At the HSE06 hybrid DFT level, CuBrCl4 [C2/c] shows a theoretical Eg (monolayer) of 1.12 eV. At the HSE06 hybrid DFT level, InGaSn2S5 [Cmc2_1] shows a theoretical Eg (monolayer) of 2.34 eV. At the HSE06 hybrid DFT level, C2H3BF4LiN [P2_1/c] shows a theoretical Eg (monolayer) of 8.67 eV. According to HSE06 hybrid DFT, HgC10N2H8Br2 [Cmmm] has a theoretical Eg (monolayer) of 2.08 eV. According to HSE06 hybrid DFT, C7H4O3Pb [P2_1/c] has a theoretical Eg (monolayer) of 3.85 eV. At the HSE06 hybrid DFT level, Pb5Bi2Se2S6 [P-3m1] shows a theoretical Eg (monolayer) of 0.93 eV. At the HSE06 hybrid DFT level, RhPoAt [C2/m] shows a theoretical Eg (monolayer) of 1.21 eV. At the r²SCAN+rVV10 level, Nb3SeI3Br3Cl [P3m1] shows a theoretical Eg (monolayer) of 1.01 eV, a theoretical Eg,dir (monolayer) of 1.04 eV and a theoretical monolayer band gap with spin-orbit coupling of 0.95 eV.